Crystal, Symmetry, Theory, Result
Rb9Ca5GaBr10F10, I4, r2SCAN+rVV10, unit cell volume 1758 Å³; number of atoms in the cell 70; volume per atom 25.11 Å³
zirconium monosulfide (ZrS), P4/nmm, DFT-r2SCAN, unit cell volume 71.99 Å³; number of formula units Z 2; volume per atom 18.00 Å³
Cs5AuI4, I4/mmm, DFT-PBEsol, unit cell volume 1080 Å³; number of formula units Z 2
alpha-gallium oxide, -, GFN1-xTB (tight binding), "unit cell volume (hexagonal axes, 30 atoms) 312.6 Å³; volume per atom 10.42 Å³"
ZrOSe, P4/nmm, DFT-PBEsol, unit cell volume (Z = 2) 87.76 Å³
Y2Sc3AlN6, C2/m, DFT-PBE, unit cell volume 291.3 Å³; number of formula units Z 2
La2Th3Sn3B, P63/mcm, r2SCAN+rVV10, unit cell volume 519.5 Å³; number of atoms in the cell 18
YBiSbO4Br, I4/mmm, DFT-PBEsol, unit cell volume (32 atoms) 523.7 Å³
ErZn12, I4/mmm, DFT-r2SCAN, unit cell volume 389.2 Å³; number of formula units Z 2
SnPbSi2O8, Cmmm, DFT-PBEsol, unit cell volume 248.3 Å³; number of formula units Z 2
La3MnPO3Te, P4/nmm, DFT-HSE06, unit cell volume (18 atoms) 371.5 Å³
SrSiF6, R-3, r2SCAN+D3(BJ)-ATM, "unit cell volume (hexagonal axes, Z = 3) 318.8 Å³; volume per atom 13.28 Å³"
YPSe3S, P-1, r2SCAN+rVV10, unit cell volume (12 atoms) 313.7 Å³; volume per atom 26.14 Å³
Nb3VGa2C2, P3m1, DFT-r2SCAN, unit cell volume (8 atoms) 110.6 Å³; volume per atom 13.82 Å³
BiPoI, R-3m, r2SCAN+rVV10, unit cell volume (hexagonal axes) 717.5 Å³; number of atoms in the cell 18; volume per atom 39.86 Å³
iron trigallide (FeGa3), P42/mnm, DFT-r2SCAN, unit cell volume (16 atoms) 248.5 Å³; volume per atom 15.53 Å³